1. Sc4Ir3Hg2 [R-3m], (0001) surface: DFT (r2SCAN) (remark: on (0001), nearest to Hg and Ir) energy of H2's fragments side by side in r2SCAN -0.58 eV